Calculated properties

[perturbation theory (r²SCAN)] Ag3AuIn2Ga2Te8 [P-4], temperature: 900, bands: hse06, carriers: holes, doping: 19: electronic dielectric constant supplied to AMSET = 11.1
[GGA-PBEsol] tetragonal InMg9Si2 [P4/mmm]: lowest Γ-point phonon frequency excluding acoustic modes (imaginary reported as negative) = 68.07 cm^-1
[r²SCAN] orthorhombic Al9Au2Ba3 [Immm]: intraband plasma frequency = 2.96 eV, r.m.s. Fermi speed = 5.40 ×10⁵ m/s, ρλ = 32.7 ×10⁻¹⁶ Ω m², lowest plasma frequency ωp = 2.60 eV, ħω_p (max) = 3.25 eV, ρ0λ along the best axis = 26.9 ×10⁻¹⁶ Ω m²
[RPA@PBEsol] monoclinic CoCrMn2Ta2 [C2/m] (remark: doubtful: it includes the strain energy of another functional's geometry): E_form = -0.2 eV/atom
[r²SCAN+U] perovskite yttrium manganite: effective density of states in the valence band at 300 K = 1.2e+20 cm⁻³, spacing between the uppermost valence band and the next one of like spin = 0.54 eV, absolute VBM↑–VBM↓ separation = 1.70 eV
[r²SCAN] Fe3Pd12Ag [P4/mmm]: partial DOS of Fe 3d states at EF per eV and Fe atom = 0.41, partial DOS of Pd 4d states at EF per eV and Pd atom = 0.65, partial DOS of Ag 4d states at EF per eV and Ag atom = 0.11
[r²SCAN+rVV10] orthorhombic Ca2PbS4Sr [Imma]: electron m* (∥ a) = 0.36 m₀, conduction-band effective mass along b = 0.39 m₀, electron effective mass along the c axis = 1.4 m₀
[HSE] Zr2MoCu [Fm-3m]: average volume per atom = 18 Å^3/atom